First-principles data

GeRuSe (Pmn2₁) by r²SCAN => energy difference ΔE (non-polar reference minus polar structure) 369 meV per atom
YWN3 (R3c) by r²SCAN => energy difference ΔE (non-polar reference minus polar structure) 57.8 meV per atom